formula & space group & functional & remark & result \\
\hline
RbRhPtPb$_{2}$ & I$\bar{4}$m2 & PBE & - & unit cell volume (Z = 2) 291.0 Å³ \\
La2CoRhSi6 & Amm2 & r²SCAN & - & volume of the conventional unit cell (Z = 2) 347.5 Å³; volume per atom 17.37 Å³ \\
Mg$_{2}$CdZnO$_{4}$ & I$\bar{4}$2m & PET-OMat-S (machine-learned potential) & - & unit cell volume 213.5 Å³; number of formula units Z 2 \\
Ta$_{3}$MoZn$_{2}$C$_{2}$ & P3m1 & MACE-MPA-0 (machine-learned potential) & - & volume of the conventional unit cell 113.7 Å³; number of atoms in the cell 8 \\
MoRh$_{2}$Ga & I4/mmm & MACE-MPA-0 (machine-learned potential) & - & unit cell volume (Z = 2) 115.4 Å³ \\
LiBeBO$_{3}$ & P$\bar{6}$ & r²SCAN & - & cell volume (Z = 3) 143.3 Å³ \\
MgCd$_{3}$Se$_{3}$Te & P3m1 & r²SCAN & - & unit cell volume 238.6 Å³; number of formula units Z 1 \\
TaSTe & R3m & r2SCAN+rVV10 & - & volume of the unit cell (hexagonal axes) 209.1 Å³; number of atoms in the cell 9 \\
cubic titanium carbide & - & r2SCANh & - & cell volume V 80.48 Å³; number of atoms in the cell 8; volume per atom 10.06 Å³ \\
2H delafossite copper indium oxide & - & vdW-DF2 & - & cell volume V 123.3 Å³; number of atoms in the cell 8 \\
MgAg$_{6}$Al & P4/mmm & PBEsol & - & unit cell volume 132.5 Å³; number of formula units Z 1 \\
BaGdCuTeSe$_{2}$ & Cmcm & r2SCAN+rVV10 & - & unit cell volume (24 atoms) 682.1 Å³ \\
BAl$_{2}$Sb$_{3}$ & I$\bar{4}$m2 & SevenNet-l3i5 (machine-learned potential) & - & unit cell volume (12 atoms) 311.9 Å³; volume per atom 25.99 Å³ \\
Y$_{2}$CuO$_{2}$ & I4/mmm & PBEsol & - & cell volume 171.5 Å³; number of atoms in the cell 10 \\
Ac$_{2}$Lu$_{2}$Te$_{3}$S$_{3}$ & Cm & PBEsol & - & cell volume 566.3 Å³; number of atoms in the cell 20; volume per atom 28.32 Å³ \\
Sn$_{6}$SiO$_{8}$ & F$\bar{4}$3m & MS-B86bl & - & volume of the unit cell 1127 Å³; number of atoms in the cell 60 \\
rock-salt silver bromide & Fm$\bar{3}$m & PBE0 & - & unit-cell volume 197.8 Å³; number of atoms in the cell 8; volume per atom 24.73 Å³ \\
HfZr3N4 & P4/mmm & PBEsol & - & volume of the conventional unit cell 93.28 Å³; number of formula units Z 1 \\
CoRu$_{2}$Pd$_{3}$ & R32 & HSE06 & doubtful & unit cell volume (hexagonal axes) 261.0 Å³; number of formula units Z 3 \\
ordered Cs$_{0.5}$K$_{0.5}$Si & R3 & r²SCAN & - & unit cell volume (hexagonal axes, 192 atoms) 6849 Å³ \\
Ta4Rh4Ga2BiSb & I-4 & r2SCAN+rVV10 & - & volume of the unit cell (24 atoms) 446.9 Å³ \\
PbZn$_{3}$S$_{4}$ & R3m & PBEsol & - & cell volume (hexagonal axes, Z = 3) 530.9 Å³ \\
SrMgC$_{4}$ & P4$_{2}$/nnm & r²SCAN & - & volume of the unit cell 254.5 Å³; number of formula units Z 2 \\
Cu$_{2}$HgSnS$_{4}$ & Pmn2$_{1}$ & r²SCAN & - & volume of the conventional unit cell 341.3 Å³; number of formula units Z 2; volume per atom 21.33 Å³ \\
Zn$_{2}$SnS$_{4}$ & I$\bar{4}$ & SevenNet-l3i5+D3(BJ) (machine-learned potential) & - & unit cell volume (14 atoms) 305.8 Å³ \\
CaPdSn$_{6}$ & P4/mmm & AM05 & - & unit-cell volume (8 atoms) 220.8 Å³; volume per atom 27.59 Å³ \\
Zn$_{5}$Co$_{2}$O$_{8}$ & R3m & r2SCAN+U & - & unit cell volume (hexagonal axes) 503.5 Å³; number of formula units Z 3 \\
MgTiO3 & C2/m & r²SCAN & - & cell volume V (Z = 4) 208.7 Å³ \\
Ge6S5Se & C2/m & CHGNet 0.3.0 (machine-learned potential) & - & volume of the conventional unit cell (Z = 2) 501.5 Å³ \\
NaGaGeO$_{4}$ & I$\bar{4}$ & PBEsol+D3 & - & unit cell volume 198.2 Å³; number of atoms in the cell 14 \\
GaBP2 & P-4m2 & PET-OMAD-S (machine-learned potential) & - & volume of the unit cell (4 atoms) 61.67 Å³ \\
Ba$_{3}$Y$_{2}$O$_{6}$ & I4/mmm & r²SCAN & - & unit cell volume (Z = 2) 411.0 Å³ \\